Q: What does r2SCAN+D3(BJ) give for NbSe2 [R-3m]?
A: The unit cell volume (hexagonal axes) is 201.2 Å³ and the number of atoms in the cell is 9.

Q: What does r2SCAN+rVV10 give for C5H8BF3N2 [P21/m]?
A: The unit cell volume is 334.0 Å³ and the number of atoms in the cell is 38.

Q: What does r²SCAN give for Ni2Hg2O7 [Fd-3m]?
A: The unit cell volume is 939.8 Å³ and the number of atoms in the cell is 88.

Task: estimate the HISS result for Ba3Al2In4 [C2/m].
Answer: unit cell volume (18 atoms) 579.3 Å³

Q: What does r²SCAN give for SnSc2N3 [P-3m1]?
A: The unit cell volume (Z = 1) is 70.65 Å³.

Q: What does r²SCAN give for HfZnSiO5 [C2/c]?
A: The unit cell volume is 413.2 Å³ and the number of atoms in the cell is 32.

Task: estimate the r²SCAN result for Zn4S3Se [R3m].
Answer: unit cell volume (hexagonal axes) 488.0 Å³ and number of formula units Z 3

Q: What does r2SCAN+rVV10 give for ZnK2GeTe4 [I-42m]?
A: The unit cell volume is 501.6 Å³ and the number of atoms in the cell is 16.

Q: What does PET-OMat-S (machine-learned potential) give for AlB4N4P [R3m]?
A: The unit cell volume (hexagonal axes, Z = 3) is 238.9 Å³ and the volume per atom is 7.963 Å³.

Q: What does r²SCAN give for ordered AlSb0.75P0.25 [P-43m]?
A: The unit cell volume is 216.1 Å³, the number of atoms in the cell is 8 and the volume per atom is 27.01 Å³.

Task: estimate the MACE-MPA-0 (machine-learned potential) result for SnY2S4 [C2/m].
Answer: unit cell volume 377.8 Å³ and number of formula units Z 2

Task: estimate the GGA-PBEsol result for AuTlGe [P63mc].
Answer: unit cell volume 131.4 Å³, number of formula units Z 2 and volume per atom 21.90 Å³